r2SCAN+rVV10 gives ThSbAs (space group P4/nmm) a unit-cell volume (6 atoms) of 158.5 Å³.
r2SCAN+D4 gives alpha-HIO3 a volume of the conventional unit cell (Z = 4) of 252.4 Å³.
PBEsol gives LaSi2 (space group P6/mmm) a unit cell volume of 62.85 Å³ and a number of formula units Z of 1.
PBEsol predicts that Ni3RhPt2 (space group P3m1) has a unit-cell volume (6 atoms) of 77.01 Å³.
r2SCAN+rVV10 predicts that Cs2PtGe (space group Cmcm) has a cell volume V (Z = 8) of 1563 Å³.
PBEsol predicts that PbCd2ZnSe4 (space group P1) has a unit cell volume of 431.7 Å³ and a number of formula units Z of 2.
BLYP predicts that A15 Ti3Ir (space group Pm-3n) has a unit cell volume (Z = 2) of 130.4 Å³.
LDA gives AgInSn (space group I4mm) a volume of the unit cell of 130.0 Å³, a number of formula units Z of 2 and a volume per atom of 21.67 Å³.
r2SCAN+rVV10 predicts that ScTe3 (space group P21/m) has a cell volume of 239.2 Å³ and a number of atoms in the cell of 8.
PBEsol gives Ti4CoCu (space group P4/mmm) a unit cell volume (6 atoms) of 85.86 Å³.
r2SCAN+rVV10 gives Rb4YNp3Se8 (space group R-3m) a cell volume (hexagonal axes) of 1517 Å³, a number of atoms in the cell of 48 and a volume per atom of 31.60 Å³.
r2SCAN+rVV10 gives InSe (space group P6_3mc) a cell volume V of 472.2 Å³ and a number of atoms in the cell of 16.
HSE06 gives LaCuAuGa2 (space group I-4m2) a unit-cell volume of 199.8 Å³ and a number of formula units Z of 2.
PET-MAD-S 1.6 (machine-learned potential) gives Au (space group Cmcm) a cell volume of 142.8 Å³, a number of atoms in the cell of 8 and a volume per atom of 17.84 Å³.
PET-MAD-S 1.6 (machine-learned potential) gives Cd2TeSe (space group P-4m2) a unit cell volume of 128.0 Å³ and a number of formula units Z of 1.
SevenNet-0 (machine-learned potential) gives CdZn2O3 (space group P3m1) a conventional cell volume of 166.1 Å³, a number of atoms in the cell of 12 and a volume per atom of 13.84 Å³.
PBE gives RbNaLi3Br5 (space group P2_1) a cell volume V of 632.0 Å³ and a number of formula units Z of 2.
HSE06 gives Mg4LaAl3 (space group P4/mmm) a unit-cell volume of 192.8 Å³ and a number of formula units Z of 1.
r2SCAN predicts that TiZn (space group P4/mmm) has a unit cell volume of 30.40 Å³, a number of atoms in the cell of 2 and a volume per atom of 15.20 Å³.
LDA predicts that Ca2RuN2 (space group I4/mmm) has a unit-cell volume of 148.2 Å³ and a number of atoms in the cell of 10.
r2SCAN gives MgNi6Ga8 (space group R-3) a volume of the unit cell (hexagonal axes) of 621.6 Å³ and a number of formula units Z of 3.
PBE predicts that AgCu7O4 (space group C2/m) has a cell volume of 337.6 Å³ and a number of formula units Z of 2.
r2SCAN predicts that CsCuThSe3 (space group Cmcm) has a conventional cell volume of 745.4 Å³ and a number of atoms in the cell of 24.
r2SCAN gives V2C (space group Pnnm) a unit cell volume of 64.56 Å³ and a number of atoms in the cell of 6.
PET-OMAD-S (machine-learned potential) gives LuNbN2 (space group P6_3/mmc) a volume of the conventional unit cell of 90.35 Å³ and a number of atoms in the cell of 8.
PBEsol gives CaHfCd6 (space group P4/mmm) a cell volume (8 atoms) of 173.6 Å³.
r2SCAN gives NaLi2AlH6 (space group R3) a unit cell volume (hexagonal axes, Z = 3) of 276.0 Å³.
PET-OMat-S (machine-learned potential) gives TaMo (space group Cmmm) a unit cell volume of 67.65 Å³, a number of atoms in the cell of 4 and a volume per atom of 16.91 Å³.
rev-vdW-DF2 predicts that Sb2O3 (space group Fd-3m) has a unit-cell volume of 1368 Å³ and a number of formula units Z of 16.
r2SCAN predicts that Cu8TeS5 (space group F-43m) has a volume of the conventional unit cell (56 atoms) of 962.6 Å³.
PBEsol predicts that TaSbRh6 (space group P4/mmm) has a volume of the conventional unit cell (Z = 1) of 116.5 Å³.
r2SCAN+rVV10 gives CaLa2In3 (space group P-3m1) a cell volume V of 356.8 Å³ and a number of atoms in the cell of 12.